{"compound": "rhombohedral K3Na3Nb8O15(PO4)5", "space_group": "R32", "method": "r2SCAN", "electric field gradient (EFG) Vzz at potassium nuclei [×10²¹ V/m²]": -1.32, "EFG asymmetry (K)": 0.45, "magnitude of CQ(K) [MHz]": 1.93, "highest K NQR frequency [MHz]": 0.995, "electric field gradient (EFG) Vzz at sodium nuclei [×10²¹ V/m²]": -1.24, "EFG asymmetry (Na)": 0.57}
{"compound": "hexagonal Zr3Pd2CuZn3", "space_group": "P-62m", "method": "r2SCAN", "electric field gradient (EFG) Vzz at zirconium nuclei [×10²¹ V/m²]": 3.54, "EFG asymmetry (Zr)": 0.35, "magnitude of CQ(Zr) [MHz]": 15.1, "highest Zr NQR frequency [MHz]": 4.42, "electric field gradient (EFG) Vzz at palladium nuclei [×10²¹ V/m²]": 14.0, "EFG asymmetry (Pd)": 0.00}
{"compound": "La2Pd5Ga", "space_group": "I4mm", "method": "r2SCAN", "electric field gradient (EFG) Vzz at lanthanum nuclei [×10²¹ V/m²]": 8.32, "EFG asymmetry (La)": 0.10, "magnitude of CQ(La) [MHz]": 41.5, "highest La NQR frequency [MHz]": 8.88, "electric field gradient (EFG) Vzz at gallium nuclei [×10²¹ V/m²]": 11.9, "EFG asymmetry (Ga)": 0.00}
{"compound": "monoclinic Ba2CaUO6", "space_group": "C2/m", "method": "r2SCAN", "electric field gradient (EFG) Vzz at barium nuclei [×10²¹ V/m²]": -6.91, "EFG asymmetry (Ba)": 0.60, "magnitude of CQ(Ba) [MHz]": 39.4, "highest Ba NQR frequency [MHz]": 20.9, "electric field gradient (EFG) Vzz at calcium nuclei [×10²¹ V/m²]": -0.75, "EFG asymmetry (Ca)": 0.27}
{"compound": "triclinic C18H15ISn", "space_group": "P-1", "method": "r2SCAN+rVV10", "electric field gradient (EFG) Vzz at tin nuclei [×10²¹ V/m²]": 31.9, "EFG asymmetry (Sn)": 0.07, "electric field gradient (EFG) Vzz at iodine nuclei [×10²¹ V/m²]": 59.1, "EFG asymmetry (I)": 0.02, "magnitude of CQ(I) [MHz]": 983, "highest I NQR frequency [MHz]": 295}
{"compound": "hexagonal CaAgSb", "space_group": "P6_3/mmc", "method": "r2SCAN+rVV10", "electric field gradient (EFG) Vzz at calcium nuclei [×10²¹ V/m²]": 0.23, "EFG asymmetry (Ca)": 0.00, "magnitude of CQ(Ca) [MHz]": 0.231, "highest Ca NQR frequency [MHz]": 0.050, "electric field gradient (EFG) Vzz at silver nuclei [×10²¹ V/m²]": 13.6, "EFG asymmetry (Ag)": 0.00}
{"compound": "monoclinic SrCa2ScSe4", "space_group": "P2/m", "method": "r2SCAN+rVV10", "electric field gradient (EFG) Vzz at strontium nuclei [×10²¹ V/m²]": -1.16, "EFG asymmetry (Sr)": 0.30, "magnitude of CQ(Sr) [MHz]": 8.54, "highest Sr NQR frequency [MHz]": 1.41, "electric field gradient (EFG) Vzz at scandium nuclei [×10²¹ V/m²]": -0.32, "EFG asymmetry (Sc)": 0.46}
{"compound": "GdZnSbO", "space_group": "P4/nmm", "method": "r2SCAN", "electric field gradient (EFG) Vzz at oxygen nuclei [×10²¹ V/m²]": -0.119, "EFG asymmetry (O)": 0.00, "magnitude of CQ(O) [MHz]": 0.074, "highest O NQR frequency [MHz]": 0.022}
{"compound": "monoclinic MgAg3Al", "space_group": "P2_1/c", "method": "r2SCAN", "electric field gradient (EFG) Vzz at magnesium nuclei [×10²¹ V/m²]": -0.23, "EFG asymmetry (Mg)": 0.77, "magnitude of CQ(Mg) [MHz]": 1.10, "highest Mg NQR frequency [MHz]": 0.302, "electric field gradient (EFG) Vzz at aluminum nuclei [×10²¹ V/m²]": 0.57, "EFG asymmetry (Al)": 0.91}
{"compound": "tetragonal Ca5Ge3H", "space_group": "I4/mcm", "method": "r2SCAN", "electric field gradient (EFG) Vzz at hydrogen nuclei [×10²¹ V/m²]": 0.07, "EFG asymmetry (H)": 0.00, "magnitude of CQ(H) [MHz]": 0.0052, "highest H NQR frequency [MHz]": 0.0039}
{"compound": "Sr2MgCu", "space_group": "Amm2", "method": "r2SCAN", "electric field gradient (EFG) Vzz at magnesium nuclei [×10²¹ V/m²]": -0.89, "EFG asymmetry (Mg)": 0.99, "magnitude of CQ(Mg) [MHz]": 4.27, "highest Mg NQR frequency [MHz]": 1.13, "electric field gradient (EFG) Vzz at copper nuclei [×10²¹ V/m²]": 1.14, "EFG asymmetry (Cu)": 0.65}
{"compound": "hexagonal Y5Si3C", "space_group": "P6_3/mcm", "method": "r2SCAN", "electric field gradient (EFG) Vzz at silicon nuclei [×10²¹ V/m²]": 3.97, "EFG asymmetry (Si)": 0.24, "electric field gradient (EFG) Vzz at carbon nuclei [×10²¹ V/m²]": -1.16, "EFG asymmetry (C)": 0.00}
{"compound": "Ba3Ag9Al2", "space_group": "Immm", "method": "r2SCAN", "electric field gradient (EFG) Vzz at aluminum nuclei [×10²¹ V/m²]": 2.46, "EFG asymmetry (Al)": 0.17, "magnitude of CQ(Al) [MHz]": 8.71, "highest Al NQR frequency [MHz]": 2.60}
{"compound": "monoclinic BaTmFe4O7", "space_group": "P2_1", "method": "r2SCAN+U", "electric field gradient (EFG) Vzz at barium nuclei [×10²¹ V/m²]": -7.55, "EFG asymmetry (Ba)": 0.37, "magnitude of CQ(Ba) [MHz]": 43.1, "highest Ba NQR frequency [MHz]": 22.0}
{"compound": "Sc4HfPt5", "space_group": "P4/mmm", "method": "r2SCAN", "electric field gradient (EFG) Vzz at hafnium nuclei [×10²¹ V/m²]": 2.43, "EFG asymmetry (Hf)": 0.00, "magnitude of CQ(Hf) [MHz]": 198, "highest Hf NQR frequency [MHz]": 42.4}
{"compound": "tetragonal ZrTe", "space_group": "P4/nmm", "method": "r2SCAN+rVV10", "electric field gradient (EFG) Vzz at zirconium nuclei [×10²¹ V/m²]": 3.22, "EFG asymmetry (Zr)": 0.00, "magnitude of CQ(Zr) [MHz]": 13.7, "highest Zr NQR frequency [MHz]": 4.11, "electric field gradient (EFG) Vzz at tellurium nuclei [×10²¹ V/m²]": 9.79, "EFG asymmetry (Te)": 0.00}